Simulation summary

Formula	Space group	Method	Remark	Result
CrIr4CuGa2	P4/mmm, no. 123	r2SCAN meta-GGA	-	Cr 3d orbital occupancy per atom 4.9; centre of gravity of the occupied Cr 3d states with respect to the Fermi energy -2.50 eV; Ir 5d orbital occupancy per atom 8.1; centre of gravity of the occupied Ir 5d states with respect to the Fermi energy -3.22 eV; Cu 3d orbital occupancy per atom 9.7; centre of gravity of the occupied Cu 3d states with respect to the Fermi energy -2.55 eV
Ca2AgGa4Al3	P-4m2, no. 115	r2SCAN meta-GGA	-	absorption cross section per unit volume of a small sphere in water from 400 to 700 nm 11 μm²/μm³; absorption cross section per unit volume of a small sphere in water from 700 to 1350 nm 4.7 μm²/μm³
SmBiMoO5	P4/m, no. 83	r2SCAN+rVV10	4f levels left out	calculated bandgap 0.52 eV
ZnMn4F10	R-3m	r2SCAN + SOC	-	magnetic anisotropy constant K 0.050 MJ/m³; magnetic anisotropy energy (MAE) 0.013 meV per magnetic atom
W2Fe3Co	P63/mmc, no. 194	r2SCAN meta-GGA	-	Fe-projected spin moment magnitude from a calculation with spin-orbit coupling 2.59 μB; Co-projected spin moment magnitude from a calculation with spin-orbit coupling 1.81 μB; total spin moment (SOC included) 9.37 μB per formula unit
Mo2Cr3	I4/mmm, no. 139	SevenNet-0 (machine-learned potential)	-	average volume per atom 13.4 Å³/atom
Ir3Ru gate electrode on ZrO2	-	r2SCAN with HSE06 band edges	a learned potential made the glass; doubtful	Schottky barrier height for holes 3.178 eV
Tl4CrI6	Cccm, no. 66	r2SCAN+U+rVV10	-	magnetization M 0.00 Bohr magnetons per atom
CsLi2Cl3	Pbcn, no. 60	r2SCAN+rVV10 and r2SCAN	-	electron Fröhlich coupling constant 3.82; electron polaron binding energy 96 meV; effective mass of the electron polaron 1.0 m0; Fröhlich coupling constant α for holes 9.88; mean longitudinal optical phonon energy 24 meV
Ba2HgS3	Pnma, no. 62	r2SCAN+rVV10	-	effective hole mass along the crystallographic c axis 1.2 m0; mh* along a 1.9 m0; mh* along b 3.4 m0
C32H20Cl4Cu2N2O8	C2/m, no. 12	r2SCAN+rVV10	-	E_form -0.24 eV per atom
Pt9Sn2Bi	P4/mmm, no. 123	r2SCAN meta-GGA	-	ε2 at 3 eV excluding the intraband (Drude) term 21; ε2 at 5 eV excluding the intraband (Drude) term 8.6